Simulation summary

We ran r2SCAN + SOC on electrons in Na2ZnGe (space group Cmcm) (remark: The undoped crystal's own electrons and holes change the coefficient by 10 μV/K or more up to 10²⁰ per cm³ at 300 K, up to 10²⁰ at 600 K and up to 10²⁰ at 900 K, and the second set's often at heavier doping and lower temperature too. Those values hang on the overlap, and on giving electrons and holes the same relaxation time. r2SCAN can close a real gap. HSE06 gives these bands no gap) and found that its Seebeck coefficient at 600 K (doping 1e+18 per cm³) is -49 μV/K, its Seebeck coefficient at 600 K (doping 1e+19 per cm³) is -52 μV/K, its Seebeck coefficient at 600 K (doping 1e+20 per cm³) is -74 μV/K and its Seebeck coefficient at 600 K (doping 1e+21 per cm³) is -61 μV/K.
When hole-type charge carriers in HgIn4As4Se (space group R3m) is calculated with r2SCAN + SOC (remark: The undoped crystal's own electrons and holes change the coefficient by 10 μV/K or more up to 10¹⁹ per cm³ at 300 K, up to 10¹⁹ at 600 K and up to 10²⁰ at 900 K, and the second set's often at heavier doping and lower temperature too. Those values, of which some even have their sign reversed, hang on the gap, and on giving electrons and holes the same relaxation time. r2SCAN can close a real gap), the Seebeck coefficient at 600 K (doping 1e+18 per cm³) is -67 μV/K, the Seebeck coefficient at 600 K (doping 1e+19 per cm³) is 94 μV/K, the Seebeck coefficient at 600 K (doping 1e+20 per cm³) is 163 μV/K and the Seebeck coefficient at 600 K (doping 1e+21 per cm³) is 81 μV/K.